DFT results

Within r²SCAN+rVV10, Ge<sub>3</sub>O<sub>4</sub>F<sub>4</sub> [P2/m] is found to have a cell volume V (Z = 1) of 113.2 Å³.

Ba2RuCuN [P4/mmm] was studied in MACE-MPA-0 (machine-learned potential), where its conventional cell volume equals 131.6 Å³ and its number of atoms in the cell equals 5.

Within MACE-MPA-0 (machine-learned potential), MnPdPtNi<sub>9</sub> [P4mm] is found to have a unit cell volume (Z = 1) of 143.2 Å³ and a volume per atom of 11.93 Å³.

Within SevenNet-l3i5 (machine-learned potential), BaMg<sub>2</sub>As<sub>2</sub>O<sub>8</sub> [R-3] is found to have a unit cell volume (hexagonal axes) of 533.3 Å³, a number of formula units Z of 3 and a volume per atom of 13.67 Å³.

Ag2CdSn [P3m1] was studied in DFT (PBE), where its cell volume equals 86.25 Å³ and its number of atoms in the cell equals 4.

CuAlTeS [Cc] was studied in HSE06+D3, where its cell volume (Z = 4) equals 347.5 Å³.

Within r²SCAN+D3(BJ), BiSb<sub>3</sub>P<sub>4</sub>S<sub>4</sub> [P1] is found to have a cell volume V of 317.7 Å³ and a number of formula units Z of 1.

MnPdTi<sub>2</sub>O<sub>6</sub> [R3] was studied in PET-OMat-S (machine-learned potential), where its volume of the conventional unit cell (hexagonal axes, 30 atoms) equals 342.2 Å³.

Within DFT (PBEsol), TbPtP [P-6m2] is found to have a unit cell volume (Z = 1) of 55.86 Å³.

Within r²SCAN+rVV10, CaRe2Si2 [I4/mmm] is found to have a cell volume of 171.3 Å³, a number of atoms in the cell of 10 and a volume per atom of 17.13 Å³.

Within rev-vdW-DF2, PdV<sub>2</sub>Te<sub>6</sub> [C2/m] is found to have a unit-cell volume of 440.3 Å³ and a number of atoms in the cell of 18.

Within SevenNet-l3i5 (machine-learned potential), Ti3SnC [Pm-3m] is found to have a cell volume (5 atoms) of 77.36 Å³.

FePd<sub>3</sub> [R-3m] was studied in HISS, where its unit cell volume (hexagonal axes) equals 173.5 Å³ and its number of formula units Z equals 3.

Within r²SCAN+rVV10, GeNbSbO<sub>5</sub> [P1] is found to have a conventional cell volume (Z = 10) of 1050 Å³ and a volume per atom of 13.12 Å³.

Within r²SCAN+rVV10, CsCdAs [P4/nmm] is found to have a unit cell volume of 185.2 Å³, a number of atoms in the cell of 6 and a volume per atom of 30.86 Å³.

La<sub>6</sub>Ir<sub>3</sub>Ga [P2<sub>1</sub>/m] was studied in r2SCAN meta-GGA, where its cell volume (20 atoms) equals 599.4 Å³.